DFT results

r²SCAN predicts that Sc6SbAs2Se3 (C2/m) has an As 4s orbital occupancy per atom of 1.6, a mean energy of the filled arsenic 4s states measured from the Fermi level of -11.69 eV, an As 4p orbital occupancy per atom of 4.1, a mean energy of the filled arsenic 4p states measured from the Fermi level of -3.53 eV, a Se 4p orbital occupancy per atom of 4.8 and a mean energy of the filled selenium 4p states measured from the Fermi level of -4.91 eV. r2SCAN+rVV10 predicts that C16H18ClNO3 (P2_1) has a C 2p orbital occupancy per atom of 2.8, a DOS-weighted average of E − E_VBM over occupied C 2p states of -4.37 eV, a H 1s orbital occupancy per atom of 0.6, a DOS-weighted average of E − E_VBM over occupied H 1s states of -5.46 eV, an O 2p orbital occupancy per atom of 4.8 and a DOS-weighted average of E − E_VBM over occupied O 2p states of -2.92 eV. r²SCAN gives AgTaWO6 (P-31c) an Ag 4d orbital occupancy per atom of 9.9, a DOS-weighted average of E − E_VBM over occupied Ag 4d states of -1.31 eV, a Ta 5d orbital occupancy per atom of 2.3, a DOS-weighted average of E − E_VBM over occupied Ta 5d states of -5.27 eV, a W 5d orbital occupancy per atom of 3.0 and a DOS-weighted average of E − E_VBM over occupied W 5d states of -5.80 eV. r2SCAN+rVV10 gives Sr6Bi2AsP (P21/c) an As 4p orbital occupancy per atom of 5.0, a DOS-weighted average of E − E_VBM over occupied As 4p states of -0.97 eV, a P 3p orbital occupancy per atom of 5.0 and a DOS-weighted average of E − E_VBM over occupied P 3p states of -1.08 eV. r2SCAN+rVV10 gives La4SnSbN (Cmcm) a La 5d orbital occupancy per atom of 1.9, a mean energy of the filled lanthanum 5d states measured from the Fermi level of -2.19 eV, a La 4f orbital occupancy per atom of 0.2, a mean energy of the filled lanthanum 4f states measured from the Fermi level of -1.99 eV, a Sn 5s orbital occupancy per atom of 1.4 and a mean energy of the filled tin 5s states measured from the Fermi level of -7.00 eV. r²SCAN predicts that BiGa2IrO8 (Cmmm) has a Bi 6s orbital occupancy per atom of 1.1, a DOS-weighted average of E − E_VBM over occupied Bi 6s states of -9.46 eV, a Bi 6p orbital occupancy per atom of 1.1, a DOS-weighted average of E − E_VBM over occupied Bi 6p states of -5.07 eV, a Ga 4s orbital occupancy per atom of 0.5 and a DOS-weighted average of E − E_VBM over occupied Ga 4s states of -6.69 eV. r²SCAN predicts that NiPdAs (Pnma) has a Ni 3d orbital occupancy per atom of 8.8, a mean energy of the filled nickel 3d states measured from the Fermi level of -2.13 eV, a Pd 4d orbital occupancy per atom of 9.2, a mean energy of the filled palladium 4d states measured from the Fermi level of -3.08 eV, an As 4s orbital occupancy per atom of 1.7 and a mean energy of the filled arsenic 4s states measured from the Fermi level of -11.98 eV. r²SCAN gives Bi6VO12 (R-3) an O 2p orbital occupancy per atom of 4.9 and a mean energy of the filled oxygen 2p states measured from the Fermi level of -2.58 eV. r²SCAN gives LuNi2Si2 (I4/mmm) a Lu 5d orbital occupancy per atom of 2.4, a mean energy of the filled lutetium 5d states measured from the Fermi level of -3.27 eV, a Lu 4f orbital occupancy per atom of 14, a mean energy of the filled lutetium 4f states measured from the Fermi level of -4.71 eV, a Ni 3d orbital occupancy per atom of 8.9 and a mean energy of the filled nickel 3d states measured from the Fermi level of -2.45 eV. r²SCAN gives Y2Ir3Ge5 (Ibam) a Ge 4p orbital occupancy per atom of 2.8 and a mean energy of the filled germanium 4p states measured from the Fermi level of -4.06 eV. r2SCAN+rVV10 gives La2PbSe (I4_1/amd) a La 5d orbital occupancy per atom of 2.0, a La 4f orbital occupancy per atom of 0.1, a mean energy of the filled lanthanum 4f states measured from the Fermi level of -1.48 eV, a Pb 6s orbital occupancy per atom of 1.4, a mean energy of the filled lead 6s states measured from the Fermi level of -8.08 eV and a Pb 6p orbital occupancy per atom of 2.9. r²SCAN gives La3Ir2Al4 (C2/m) a La 5d orbital occupancy per atom of 2.2, a mean energy of the filled lanthanum 5d states measured from the Fermi level of -2.19 eV, a La 4f orbital occupancy per atom of 0.2, a mean energy of the filled lanthanum 4f states measured from the Fermi level of -1.67 eV, an Ir 5d orbital occupancy per atom of 8.1 and a mean energy of the filled iridium 5d states measured from the Fermi level of -2.90 eV. r²SCAN predicts that LaAu5Ga2Sn (P4/mmm) has a La 5d orbital occupancy per atom of 2.1, a mean energy of the filled lanthanum 5d states measured from the Fermi level of -2.76 eV, a La 4f orbital occupancy per atom of 0.2, a mean energy of the filled lanthanum 4f states measured from the Fermi level of -2.21 eV, an Au 5d orbital occupancy per atom of 9.6 and a mean energy of the filled gold 5d states measured from the Fermi level of -4.79 eV. r2SCAN+rVV10 gives Rb2PtI4 (I4/mmm) a Rb 4p orbital occupancy per atom of 6.0, a DOS-weighted average of E − E_VBM over occupied Rb 4p states of -10.20 eV, a Pt 5d orbital occupancy per atom of 9.0, a DOS-weighted average of E − E_VBM over occupied Pt 5d states of -1.65 eV, an I 5p orbital occupancy per atom of 5.4 and a DOS-weighted average of E − E_VBM over occupied I 5p states of -1.79 eV. r²SCAN gives KGa3 (I-4m2) a K 3p orbital occupancy per atom of 6.0, a DOS-weighted average of E − E_VBM over occupied K 3p states of -15.62 eV, a Ga 4s orbital occupancy per atom of 1.1, a DOS-weighted average of E − E_VBM over occupied Ga 4s states of -6.43 eV, a Ga 4p orbital occupancy per atom of 2.2 and a DOS-weighted average of E − E_VBM over occupied Ga 4p states of -3.19 eV. r2SCAN+rVV10 gives Rb3Tl2Cl3F2 (I4/mmm) a Cl 3p orbital occupancy per atom of 5.8, a DOS-weighted average of E − E_VBM over occupied Cl 3p states of -1.28 eV, a F 2p orbital occupancy per atom of 5.6 and a DOS-weighted average of E − E_VBM over occupied F 2p states of -2.48 eV.